First-principles data

When Mn9Ga7 in P4mm is calculated with r²SCAN, the magnetic moment per formula unit is 4.25 μB. When Al3Si2AsS2 in P3m1 is calculated with HSE, the magnetic moment per formula unit is 0.00 μB. We ran r²SCAN on VMnO3-II (remark: the magnetic order is undecided) and found that its magnetic moment per formula unit is 6.0 μB. We ran r2SCAN+rVV10 on ZnCsAs in P-6m2 and found that its magnetic moment per formula unit is 0.00 μB.